Calculated properties

La$_{11}$Rh$_4$Ag$_9$ (space group Cmmm, orthorhombic) by r2SCAN → ρλ product along the least favorable axis 41.9 ×10⁻¹⁶ Ω m²
YPt$_2$ZnAl (space group I$\bar{4}$m2, tetragonal) by r2SCAN → ρλ product along the least favorable axis 16.3 ×10⁻¹⁶ Ω m²
MnNi$_6$Rh (space group P4/mmm, tetragonal) by r2SCAN → ρλ product along the least favorable axis 8.36 ×10⁻¹⁶ Ω m², current spin polarization 60 %
La5RhSe4 (space group I4/mmm) by r²SCAN+rVV10 → ρλ product along the least favorable axis 40.7 ×10⁻¹⁶ Ω m²
LaAl$_4$ (space group Imma, orthorhombic) by r2SCAN → ρλ product along the least favorable axis 32.6 ×10⁻¹⁶ Ω m²
Mn$_2$PtGe (space group P4/mmm, tetragonal) by r2SCAN → ρλ product along the least favorable axis 18.7 ×10⁻¹⁶ Ω m²
FeCuZn$_2$ (space group R$\bar{3}$m, rhombohedral) by r2SCAN → ρλ product along the least favorable axis 26.9 ×10⁻¹⁶ Ω m²
Mg$_7$Pd$_2$Ag (space group P3m1, trigonal) by r2SCAN → ρλ product along the least favorable axis 14.1 ×10⁻¹⁶ Ω m²